DFT results

| compound | space group | system | theory | remark | result |
|---|---|---|---|---|---|
| Ag3VSe4 | Pmn21 | - | HSE06 | - | calculated Eg 1.03 eV |
| Bi2SbTe4 | R-3m | start: r²SCAN | G0W0 from r2SCAN | - | G0W0 electron lifetime at 2 eV 5.3 fs; single-shot GW inelastic MFP of excited electrons at 2 eV 3.3 nm; hot-hole lifetime at 2 eV (G0W0) 12.5 fs; G0W0 hole inelastic mean free path at 2 eV 7.9 nm; single-shot GW inelastic MFP of excited electrons at 5 eV 2.4 nm |
| Zr6O11 | No. 25 | holes | r2SCAN+SOC | The undoped crystal's own electrons and holes change the coefficient by 10 μV/K or more up to 10¹⁸ per cm³ at 600 K and up to 10¹⁹ at 900 K, and the second set's often at heavier doping and lower temperature too. Those values hang on the gap, and on giving electrons and holes the same relaxation time. r2SCAN usually makes a gap too narrow. HSE06 gives these bands a gap of 1.15 eV | thermopower at 600 K for a doping level of 1e+18 cm⁻³ 484 μV K⁻¹; thermopower at 600 K for a doping level of 1e+19 cm⁻³ 425 μV K⁻¹; thermopower at 600 K for a doping level of 1e+20 cm⁻³ 231 μV K⁻¹; thermopower at 600 K for a doping level of 1e+21 cm⁻³ 86 μV K⁻¹ |
| CaYPtSi3 | No. 44 | - | r2SCAN | - | mean imaginary dielectric constant ε₂ due to interband transitions at wavelengths of 800 to 2500 nm 20 |